Simulation summary

compound, symmetry, method, remark, result
NaTbTe2, R-3m, PBEsol+SOC, another spin order may be lower, net moment per formula unit 5.89 μB
kaolinite Al2Si2O5(OH)4, -, r2SCAN+rVV10, -, magnetic moment 0.00 μB/formula unit
Be4GeSi, Cmmm, SCAN, -, magnetic moment per formula unit 0.00 μB
ZrMn2, Fd-3m, DFT (r2SCAN), doubtful, net moment per formula unit 2.75 μB